{"compound": "Nb12Bi3Sb", "space_group": "No. 202", "method": "PET-MAD-S 1.6 (machine-learned potential)", "cell volume (Z = 4) [Å³]": 1216, "volume per atom [Å³]": 19.00}
{"compound": "ZnIn4P4S", "space_group": "No. 160", "method": "r²SCAN", "unit cell volume (hexagonal axes) [Å³]": 740.1, "number of atoms in the cell": 30}
{"compound": "Cs3NaRu2O8", "space_group": "No. 164", "method": "r²SCAN", "unit cell volume [Å³]": 281.1, "number of formula units Z": 1}
{"compound": "BaFeTeO6", "space_group": "No. 149", "method": "HSE", "unit cell volume (Z = 1) [Å³]": 129.5}
{"compound": "IrF3", "space_group": "No. 167", "method": "GGA-PBE", "conventional cell volume (hexagonal axes, 24 atoms) [Å³]": 308.4}
{"compound": "CaHgF4", "space_group": "No. 141", "method": "r2SCAN+rVV10", "unit-cell volume [Å³]": 328.3, "number of formula units Z": 4, "volume per atom [Å³]": 13.68}
{"compound": "ZrNO4", "space_group": "No. 12", "method": "r2SCAN+rVV10", "conventional cell volume (48 atoms) [Å³]": 677.3}
{"compound": "Co8CN3", "space_group": "No. 12", "method": "r²SCAN", "unit cell volume (24 atoms) [Å³]": 215.0}
{"compound": "ZB GaAs", "method": "PET-MAD-S 1.6 (machine-learned potential)", "conventional cell volume (Z = 4) [Å³]": 182.6}
{"compound": "GeAs", "space_group": "No. 63", "method": "r²SCAN", "unit-cell volume (8 atoms) [Å³]": 171.6, "volume per atom [Å³]": 21.45}
{"compound": "KBaAs", "space_group": "No. 194", "method": "r²SCAN", "unit cell volume (Z = 2) [Å³]": 200.6, "volume per atom [Å³]": 33.43}
{"compound": "Mn2FeNi6", "space_group": "No. 12", "method": "GGA-PBEsol", "volume of the conventional unit cell [Å³]": 193.4, "number of atoms in the cell": 18, "volume per atom [Å³]": 10.74}
{"compound": "YZr2Zn9", "space_group": "No. 166", "method": "GGA-PBEsol", "cell volume V (hexagonal axes) [Å³]": 581.3, "number of atoms in the cell": 36}
{"compound": "YCuO2", "space_group": "No. 12", "method": "r²SCAN", "cell volume V (8 atoms) [Å³]": 122.7}
{"compound": "B11 TiAu", "space_group": "P4/nmm", "method": "r²SCAN", "unit cell volume (Z = 2) [Å³]": 67.32}
{"compound": "CaAs2O6", "space_group": "No. 162", "method": "GGA-PBEsol", "cell volume V [Å³]": 103.7, "number of atoms in the cell": 9}
{"compound": "Pb2LaAl3O8", "space_group": "Pn-3m", "method": "r²SCAN", "unit cell volume [Å³]": 883.1, "number of atoms in the cell": 56}
{"compound": "Ag2MnGeSe4", "space_group": "No. 31", "method": "r2SCAN+rVV10", "cell volume V (Z = 2) [Å³]": 399.8, "volume per atom [Å³]": 24.99}
{"compound": "Li2AuAs", "space_group": "No. 63", "method": "GGA-PBEsol", "conventional cell volume [Å³]": 271.7, "number of formula units Z": 4, "volume per atom [Å³]": 16.98}
{"compound": "BaPdInGa", "space_group": "No. 160", "method": "SCAN+rVV10", "cell volume (hexagonal axes) [Å³]": 314.9, "number of atoms in the cell": 12, "volume per atom [Å³]": 26.24}
{"compound": "LiMn2GaGe2", "space_group": "No. 99", "method": "r²SCAN", "cell volume [Å³]": 97.44, "number of atoms in the cell": 6}
{"compound": "MoO3·H2O", "space_group": "No. 36", "method": "r2SCAN+D4", "unit cell volume (Z = 4) [Å³]": 289.2, "volume per atom [Å³]": 10.33}
{"compound": "ReMoO6", "space_group": "P4/mmm", "method": "GGA-PBE", "unit cell volume (8 atoms) [Å³]": 110.1}
{"compound": "AlSbO3", "space_group": "R3m", "method": "r²SCAN", "unit cell volume (hexagonal axes) [Å³]": 170.9, "number of formula units Z": 3}
{"compound": "Mg2Rh", "space_group": "No. 139", "method": "r2SCAN+rVV10", "unit cell volume (Z = 2) [Å³]": 100.1}
{"compound": "Fr2CuBr5", "space_group": "No. 123", "method": "GGA-PBEsol", "unit cell volume (Z = 1) [Å³]": 287.8}
{"compound": "LaRe4Si2", "space_group": "No. 65", "method": "r²SCAN", "unit cell volume (14 atoms) [Å³]": 244.4, "volume per atom [Å³]": 17.46}
{"compound": "C18H4F4N4O4", "space_group": "No. 2", "method": "HSE06+D3", "volume of the conventional unit cell (34 atoms) [Å³]": 383.5}
{"compound": "Fe2TeCl2", "space_group": "No. 119", "method": "r2SCAN+U+rVV10", "volume of the unit cell [Å³]": 257.7, "number of atoms in the cell": 10, "volume per atom [Å³]": 25.77}
{"compound": "CaSiCl6", "space_group": "R-3", "method": "GGA-PBEsol", "unit cell volume (hexagonal axes, 24 atoms) [Å³]": 553.9}
{"compound": "GeF2", "space_group": "No. 19", "method": "rVV10", "remark": "doubtful", "unit cell volume (Z = 4) [Å³]": 188.0}
{"compound": "Cu8Ga", "space_group": "No. 139", "method": "r²SCAN", "unit cell volume [Å³]": 211.5, "number of formula units Z": 2}